Crystal	Space group	Method	Largest shear thickness coupling k2 [%]	Largest clamped film e31f [C/m²]	Largest harvesting figure [GPa]
CsClO3	R3m	r2SCAN	2.1	0.07	0.1